{"formula": "Sc2SrO4", "sg": "Pnma", "case": "temperature: 600 K", "xc": "r2SCAN meta-GGA", "lattice thermal conductivity (κl) along [100] [W m-1 K-1]": 2.9, "lattice thermal conductivity κl in the b direction [W m-1 K-1]": 5.5, "phonon thermal conductivity parallel to c [W m-1 K-1]": 2.6}
{"formula": "TiPu3Tl4S8", "sg": "R-3m", "xc": "r²SCAN+rVV10", "effective density of states in the valence band at 300 K [cm^-3]": 6.6e+20, "VB1–VB2 splitting in the spin channel of the VBM [eV]": 0.00, "splitting between the highest spin-up and highest spin-down valence states [eV]": 0.97}
{"formula": "NiAl(110) coating on TiO2-terminated SrTiO3(001) (cubic perovskite structure)", "xc": "r²SCAN+rVV10 with HSE06 band edges", "barrier height ΦBn [eV]": 0.198}
{"formula": "LaAlH6", "sg": "R-3m", "case": "(11-20) surface, ending in 2 H over LaAlH2, from the bulk band edges", "xc": "r2SCAN meta-GGA", "valence band maximum below the vacuum level [eV]": 6.02}